First-principles data

[HISS] MoW₃O₈ [No. 221]: S-wave velocity of the polycrystalline material = 4.337 km/s, Debye temperature from elastic wave velocities = 669.4 K
[HSE06] Hf3InN [Pm-3m]: volume per atom = 17.7 Å3/atom
[r2SCAN] Hf₄C₂Sb [No. 63]: intensity reflection coefficient at 450 nm = 39 %, intensity reflection coefficient at 550 nm = 42 %, intensity reflection coefficient at 633 nm = 49 %, intensity reflection coefficient at 650 nm = 50 %
[r2SCAN+rVV10] Tl₃Tb₂YS₆ [No. 12] (remark: 4f levels left out): energy above the ground-state hull = 0.0 meV/atom, mass density = 6.49 g/cm3, ΔEf with SOC = -1.701 eV/atom
[LDA] HgZnSSe [R3m], +3% biaxial strain in the (0001) plane: frequency of the lowest Γ-point optical mode (negative values denote imaginary frequencies) = 35.25 cm-1
[r2SCAN] ZnNi5Se8 [F-43m]: magnetization M = 0.15 μB per atom
[r2SCAN] LiH2PO3 [Pna21], at 300 K: median speed of heat-carrying phonons = 2.5 km/s
[PET-MAD-S 1.6 (machine-learned potential)] Au₂AgIn₂Sn [No. 160]: volume per atom = 23.0 Å3/atom
[r2SCAN] Sc₈FeSn₂ [No. 71]: single-crystal elastic constant C44 = 31.6 GPa, single-crystal elastic constant C55 = 50.4 GPa, single-crystal elastic constant C66 = 33.5 GPa
[r2SCAN's bands fitted to HSE06's (with spin-orbit coupling)] rhombohedral GeSe [R3m], temperature: 600, bands: hse06, carriers: holes, doping: 19: E_CBM − E_VBM of the bands used (HSE06+SOC) = 0.59 eV
[a test of r2SCAN+U's magnetic order (no splitting calculated)] VO [No. 59] (remark: not an altermagnet): average altermagnetic spin splitting (HSE06) = 0.000 eV
[r2SCAN+rVV10] SnSe [P21/m]: hole effective mass along b = 0.088 m_e, effective hole mass along a direction 7° from the a axis = 0.16 m_e, effective mass of holes at 7° to the ab-plane normal = 0.44 m_e [measured: SnSe (orthorhombic, Pnma): hole mass = 0.15 m_e (density-of-states)]
[r2SCAN] Sc₂GaSn₃ [No. 141]: imaginary part of the interband dielectric function at 0.5 eV = 80, imaginary part of the interband dielectric function at 0.75 eV = 61, imaginary part of the interband dielectric function at 1 eV = 59, imaginary part of the interband dielectric function at 1.25 eV = 37, imaginary part of the interband dielectric function at 1.5 eV = 27, imaginary part of the interband dielectric function at 2 eV = 21
[r2SCAN+rVV10] Cs₃Bi₂Br₉ perovskite: dNN(Bi–Br) = 2.73 angstrom, dNN(Cs–Br) = 3.93 angstrom
[r2SCAN] CoPt₃Ni₄ [No. 44], biaxially strained by -1% in the (100) plane: volume per atom = 12.5 Å3/atom
[r2SCAN] CmMo₂O₇F [No. 13]: formation energy = -2.62 eV/atom